We ran DFT-r2SCAN on InGaAlSb3 (Cmc2_1) and found that its density ρ is 5.138 g cm⁻³, its average nearest-neighbor distance is 2.689 Å, its a is 4.431 Å, its b-axis length is 23.06 Å, its lattice parameter c is 7.298 Å and its mean distance between the antimony site and the 4 closest atoms is 2.724 Å.

We ran DFT-r2SCAN on RbYS4 (P4/nbm) and found that its in-plane electron effective mass m*ab is 0.44 m0 and its effective electron mass in the c direction is 4.5 m0.